Simulation summary

According to r²SCAN, ThCr2Si2-type GdIr2Si2 (remark: not the ground state) has a total spin moment of 7.17 μB/formula unit. According to HSE06, RhMn2NiSe8 (C2/m) (remark: not the ground state) has a total spin moment of 5.52 μB/formula unit.